Simulation summary

r2SCAN with HSE06 band edges predicts that a nitrogen substitutional on sulfur in ZnMg2S3 [No. 9] (Wyckoff position 4a (0.38, 0.24, 0.62)) (remark: further charges may be stable) has an ε(+3/+2) − Ev of 0.28 eV, an Ec − ε(+3/+2) of 3.81 eV, an ε(+2/0) − Ev of 0.32 eV, an Ec − ε(+2/0) of 3.78 eV, an ε(0/−1) − Ev of 1.05 eV and an Ec − ε(0/−1) of 3.04 eV.

DFT-HSE06 gives a zinc substitutional on aluminum in wurtzite aluminum nitride (remark: further charges may be stable) an ε(+1/0) − Ev of 0.17 eV, an Ec − ε(+1/0) of 5.43 eV, an ε(0/−1) − Ev of 0.93 eV and an Ec − ε(0/−1) of 4.67 eV. Experimentally, AlN (wurtzite, P63mc) has a defect level above the valence band of 740 meV (film, for Zn, acceptor, photoluminescence).

DFT-HSE06 gives Te on Sb's site in BaMg2Sb2 [P-3m1] an ε(+1/0) − Ev of 1.34 eV and an Ec − ε(+1/0) of 0.02 eV.

DD-RSH-CAM gives a chlorine substitutional on oxygen in SrAs2O6 [No. 162] (remark: further charges may be stable) an ε(+1/−1) − Ev of 5.93 eV and an Ec − ε(+1/−1) of 1.67 eV.

DFT-HSE06 gives a titanium antisite on the indium site in indium titanate [No. 62] (Wyckoff position 4c at (0.17, 0.25, 0.74)) (remark: further charges may be stable) an ε(+1/0) − Ev of 3.16 eV and an Ec − ε(+1/0) of 0.53 eV.

r2SCAN with HSE06 band edges gives O vacancy in Sc2WO6 [P42/mnm] (site 4f at 0.29 0.29 0) (remark: further charges may be stable) an ε(+2/+1) − Ev of 3.03 eV and an Ec − ε(+2/+1) of 0.90 eV.

r2SCAN+rVV10 with HSE06 band edges gives a nitrogen substitutional on selenium in In2Mg2Se5 [No. 164] (Wyckoff position 2d (1/3, 2/3, 0.82)) (remark: further charges may be stable) an ε(0/−1) − Ev of 0.31 eV and an Ec − ε(0/−1) of 1.14 eV.

r2SCAN+rVV10 with HSE06 band edges predicts that a strontium substitutional on silver in Ag2CaSiSe4 [No. 23] (remark: further charges may be stable) has an ε(+1/0) − Ev of 0.79 eV and an Ec − ε(+1/0) of 0.01 eV.